Task: estimate the r2SCAN with spin–orbit coupling result for Y(TeO3)F [P21/m].
Answer: band gap E_g including spin-orbit coupling (r2SCAN) 3.62 eV

Task: estimate the DFT-r2SCAN result for SrCa3Te2S2 [Cmmm].
Answer: relative permittivity ε_r (electronic contribution, averaged over directions) 5.167 and directionally averaged long-wavelength refractive index 2.273

Q: What does DFT-r2SCAN give for CaIrSn [P4/nmm]?
A: The intensity reflection coefficient at 450 nm is 38 %, the intensity reflection coefficient at 550 nm is 45 %, the intensity reflection coefficient at 633 nm is 50 % and the intensity reflection coefficient at 650 nm is 51 %.

Task: estimate the r2SCAN with HSE06 band edges result for the Dy vacancy in B-type Dy2O3 (lattice site 4i, frac. coords [0.19, 0, 0.14]).
Answer: E_ZPL (electron capture, initial charge -2) 3.85 eV, structural relaxation energy after a defect of charge -2 captures an electron 1.33 eV, ⟨ħω⟩ (e⁻ capture, initial q = -2) 48 meV, S (Huang–Rhys, lower bound) for e⁻ capture at q = -2 27.8, configuration-coordinate crossing-point barrier for electron capture by the -2 charge state 1.20 eV and peak emission energy E_em for electron capture at charge -2 (if radiative) 2.52 eV

Q: What does r2SCAN with HSE06 band edges give for the Ca vacancy in CaGe4O9 [C2]?
A: The 300 K emission peak width (FWHM) for capture of a CBM electron by the -1 charge state is 0.74 eV.

Task: estimate the r2SCAN with spin–orbit coupling result for HfCo4Ag [F-43m].
Answer: orbital contribution to the Hf magnetic moment with spins oriented along the a axis -0.027 μ_B, orbital contribution to the Co magnetic moment with spins oriented along the a axis 0.093 μ_B and orbital contribution to the Ag magnetic moment with spins oriented along the a axis 0.003 μ_B

Task: estimate the DFT-r2SCAN result for V2W2C3 [C2/m].
Answer: heat of formation -0.33 eV atom⁻¹

Q: What does DFT-r2SCAN give for CaPdAuGe2 [I-4m2]?
A: The mean atoms-in-molecules (AIM) charge on Ca is 1.45 e, the mean atoms-in-molecules (AIM) charge on Pd is -0.53 e, the mean atoms-in-molecules (AIM) charge on Au is -0.77 e and the mean atoms-in-molecules (AIM) charge on Ge is -0.07 e.

Q: What does r2SCAN with spin–orbit coupling give for mobile electrons in AgScS2 [P-3m1] (remark: The undoped crystal's own electrons and holes change the coefficient by 10 μV/K or more up to 10¹⁸ per cm³ at 900 K, and the second set's often at heavier doping and lower temperature too. Those values hang on the gap, and on giving electrons and holes the same relaxation time. r2SCAN usually makes a gap too narrow. HSE06 gives these bands a gap of 1.91 eV)?
A: The S at carrier concentration 1e+18 cm⁻³ and T = 300 K is -532 uV/K, the S at carrier concentration 1e+19 cm⁻³ and T = 300 K is -336 uV/K, the S at carrier concentration 1e+20 cm⁻³ and T = 300 K is -156 uV/K and the S at carrier concentration 1e+21 cm⁻³ and T = 300 K is -51 uV/K.

Q: What does DFT-PBEsol give for Fr2TeCl6 [Fm-3m] (ε_biax = +0.8% in the (110) plane) (remark: doubtful)?
A: The harmonic average of the effective mass of holes over crystal directions is 2.235 m_e.

Task: estimate the r2SCAN+rVV10 result for Cu2InAlTe4 [I-4] (300 K).
Answer: lattice thermal conductivity (k_L) 8.3 W/(m·K), phonon thermal conductivity of the isotopically pure crystal 8.4 W/(m·K), κ_L at 100 nm grain size 3.5 W/(m·K), lattice thermal diffusivity (D_lat) 6.0 mm²/s, constant-volume heat capacity 1.39 MJ/(m³ K) and heat-capacity-weighted anharmonic linewidth (% of frequency) 1.2

Q: What does DFT-r2SCAN give for a defect pair of Si incorporated on the Y sublattice and a native O interstitial in bixbyite Y2O3 (remark: the host may rearrange around Si_Y–O_i(+3))?
A: The (3+/+) charge transition level above the VBM is 0.00 eV.

Q: What does DFT-r2SCAN give for LaAgOS [P4/nmm]?
A: The bulk modulus B_0 is 80 GPa.

Task: estimate the DFT-PBEsol result for AgCuAl2Se4 [I-4].
Answer: harmonic average of the effective mass of holes over crystal directions 0.356 m_e, G_VRH 23.38 GPa, Young's modulus (Voigt–Reuss–Hill average) 62.89 GPa, elastic stiffness coefficient c11 88.04 GPa and elastic stiffness coefficient c12 56.95 GPa

Task: estimate the r2SCAN+U shifted to the HSE06 gap result for Ac2MnSnO6 [C2/m].
Answer: photon energy hν at the 1 per micron onset of direct absorption 4.12 eV, computed onset–gap separation (E_onset − E_gap) 1.10 eV, photon energy hν at the 10 per micron onset of direct absorption 4.85 eV, α_direct at λ = 589 nm 0.00 per μm and ideal PCE at 0.5 μm absorber thickness (direct transitions only) 0.4 %

Task: estimate the r2SCAN+U result for ZnNiP4O12 [C2/c].
Answer: Zn RMS displacement per axis at 298 K 0.085 Å, Ni RMS displacement per axis at 298 K 0.074 Å, P RMS displacement per axis at 298 K 0.073 Å and O RMS displacement per axis at 298 K 0.101 Å

Task: estimate the r2SCAN+U result for KPuO3Cl [Cmcm].
Answer: magnitude of the Cl quadrupole coupling constant 8.57 MHz and highest Cl NQR frequency 4.56 MHz

Task: estimate the DFT-r2SCAN result for Ga4In3N7 [R3m].
Answer: G_VRH 76.28 GPa, Young's modulus (Voigt–Reuss–Hill average) 198.2 GPa, elastic stiffness coefficient c11 282.1 GPa, elastic stiffness coefficient c12 104.8 GPa and elastic stiffness coefficient c13 90.32 GPa

Task: estimate the r2SCAN with spin–orbit coupling result for CrCo2ZnN [P4/mmm].
Answer: net spin magnetization 0.88 T

Q: What does DFT-r2SCAN give for the nickel disilicide/silicon (110) metal-semiconductor junction, with P segregation?
A: The γ_int is 0.77 J/m².

Q: What does DFT-HSE06 give for FeGeOS [P4/nmm]?
A: The maximum spin magnetic moment on a single atom is 3.635 μ_B.

Q: What does DFT-r2SCAN give for chalcopyrite AgAlSe2 [I-42d]?
A: The energy offset between the first and second valence bands is 0.20 eV.

Q: What does r2SCAN+rVV10 give for NiCo3S4 [P-3m1]?
A: The maximum on-site magnetic moment is 1.80 μ_B and the energy advantage of parallel spin alignment over the best alternative arrangement is -23 meV per magnetic atom.

Task: estimate the DFT-r2SCAN result for La3Rh3Sb4 [I-43d].
Answer: net magnetization 0.00 μB/atom

Task: estimate the DFT-r2SCAN result for CoRuIr [Imm2].
Answer: electric field gradient (EFG) V_zz at cobalt nuclei 0.87 ×10²¹ V/m², magnitude of the Co quadrupole coupling constant 8.79 MHz, highest Co NQR frequency 1.88 MHz and electric field gradient (EFG) V_zz at ruthenium nuclei -1.29 ×10²¹ V/m²

Task: estimate the DFT-r2SCAN result for Ba2Mg5Zn3 [Ibam].
Answer: N_5d(E_F) of Ba in states/(eV·Ba atom) 1.24 and N_3d(E_F) of Zn in states/(eV·Zn atom) 0.004

Task: estimate the DFT-HSE06 result for InAl4P2Sb3 [Cm].
Answer: computed E_gap 1.32 eV

Q: What does HSEsol give for the (010) surface of CoNiB [Fdd2] (6.9 Å film)?
A: The computed E_gap is 0.00 eV.

Task: estimate the DFT-r2SCAN result for Sc2GaB2 [P-3m1].
Answer: V/N 14.4 Å³ per atom

Task: estimate the r2SCAN+U shifted to the HSE06 gap result for Be3Fe4Si3O12Se [P2].
Answer: static index of refraction (electronic only) 1.77, electronic dielectric constant 3.14, refractive index at a wavelength of 589 nm 1.81, birefringence Δn at long wavelengths 0.016, birefringence at 589 nm 0.019 and Abbe's number 32

Q: What does DFT-PBEsol give for BaTa2As2O11 [R-3m]?
A: The G_VRH is 45.14 GPa, the Young's modulus (Voigt–Reuss–Hill average) is 114.4 GPa, the elastic stiffness coefficient c11 is 185.7 GPa, the elastic stiffness coefficient c12 is 79.77 GPa and the elastic stiffness coefficient c13 is 39.38 GPa.

Task: estimate the DFT-r2SCAN result for strontianite (SrCO3) (300 K).
Answer: cubic anharmonic force as a percentage of the harmonic force at classical thermal displacements 13